CsNa$_2$Cd$_2$F$_7$ (I4/mmm, No. 139) was studied in r2SCAN shifted to the HSE06 gap, where its static index of refraction (electronic only) equals 1.49, its high-frequency dielectric constant equals 2.21, its refractive index at 589 nm equals 1.50, its birefringence Δn at long wavelengths equals 0.002, its birefringence Δn at 589 nm equals 0.002 and its ν$_d$ equals 72.